Calculated properties

SrS2 (strontium disulfide) [No. 71] by PBEsol+D3(BJ) -> unit cell volume (Z = 2) 146.8 Å³
Hf4PtCo [No. 123] by rMS-RPBEl -> unit cell volume 110.3 Å³, number of formula units Z 1
W (tungsten) by PBEsol -> unit cell volume 31.32 Å³, number of atoms in the cell 2
Bi2Sb2SeSTe4 [P2/m] by rVV10 -> unit cell volume 325.4 Å³, number of formula units Z 1, volume per atom 32.54 Å³
C11H8BrHgI2N3O [No. 12] by r2SCAN+rVV10 -> unit cell volume 1536 Å³, number of formula units Z 4, volume per atom 14.22 Å³
infinite-layer SrCuO2 [P4/mmm] by r²SCAN -> unit cell volume 52.62 Å³, number of atoms in the cell 4
RbHgF3 [No. 123] by HSE06 -> unit cell volume 91.10 Å³, number of atoms in the cell 5
TiTaCo2Si2 [No. 38] by HISS+SOC -> unit cell volume (12 atoms) 151.9 Å³
Cu3MnGa2Se6 [No. 43] by r²SCAN -> unit cell volume (Z = 8) 2110 Å³, volume per atom 21.98 Å³
W2C (ditungsten carbide) [No. 166] by LDA -> unit cell volume (hexagonal axes) 109.0 Å³, number of atoms in the cell 9, volume per atom 12.11 Å³
TaCu [No. 221] by revPBE -> unit cell volume 30.89 Å³, number of formula units Z 1
Pb4GeSn3 [No. 3] by PBEsol -> unit cell volume 288.1 Å³, number of formula units Z 1
TlGaCl5 [No. 2] by r2SCAN+rVV10 -> unit cell volume (Z = 2) 410.8 Å³
β-quartz germanium dioxide by LDA -> unit cell volume (Z = 3) 146.6 Å³
NaBiTe2 [No. 166] by r2SCAN+rVV10 -> unit cell volume (hexagonal axes, 12 atoms) 387.2 Å³
SrTa2O6 [Pnma] by HSE06 -> unit cell volume 474.8 Å³, number of formula units Z 4, volume per atom 13.19 Å³